According to r²SCAN, La3InSn6 [Cmmm] has an interband imaginary permittivity ε″ at 3 eV of 13 and an interband imaginary permittivity ε″ at 5 eV of 7.8.
According to r²SCAN, Ti2MnSi2 [P4/mbm] has an interband imaginary permittivity ε″ at 3 eV of 14 and an interband imaginary permittivity ε″ at 5 eV of 9.6.
At the r²SCAN level, Au4InGa2 [R-3m] shows an interband imaginary permittivity ε″ at 0.5 eV of 80, an interband imaginary permittivity ε″ at 0.75 eV of 73, an interband imaginary permittivity ε″ at 1 eV of 59, an interband imaginary permittivity ε″ at 1.25 eV of 33, an interband imaginary permittivity ε″ at 1.5 eV of 22 and an interband imaginary permittivity ε″ at 2 eV of 15.
According to r²SCAN, LiCu6Al6 [Immm] has an interband imaginary permittivity ε″ at 3 eV of 17 and an interband imaginary permittivity ε″ at 5 eV of 5.4.
At the r²SCAN level, ScRuCu4 [F-43m] shows an interband imaginary permittivity ε″ at 0.5 eV of 64, an interband imaginary permittivity ε″ at 0.75 eV of 39, an interband imaginary permittivity ε″ at 1 eV of 66, an interband imaginary permittivity ε″ at 1.25 eV of 73, an interband imaginary permittivity ε″ at 1.5 eV of 49 and an interband imaginary permittivity ε″ at 2 eV of 33.
At the r²SCAN level, TiTaGe2Sb2 [P4mm] shows an interband imaginary permittivity ε″ at 0.5 eV of 23, an interband imaginary permittivity ε″ at 0.75 eV of 18, an interband imaginary permittivity ε″ at 1 eV of 19, an interband imaginary permittivity ε″ at 1.25 eV of 14, an interband imaginary permittivity ε″ at 1.5 eV of 13 and an interband imaginary permittivity ε″ at 2 eV of 22.
According to r²SCAN, Sc4NS3 [Cmmm] has an interband imaginary permittivity ε″ at 3 eV of 3.2 and an interband imaginary permittivity ε″ at 5 eV of 7.7.
According to r²SCAN, Mg3Au4In7 [C2/m] has an interband imaginary permittivity ε″ at 0.5 eV of 151, an interband imaginary permittivity ε″ at 0.75 eV of 89, an interband imaginary permittivity ε″ at 1 eV of 59, an interband imaginary permittivity ε″ at 1.25 eV of 47, an interband imaginary permittivity ε″ at 1.5 eV of 39 and an interband imaginary permittivity ε″ at 2 eV of 22.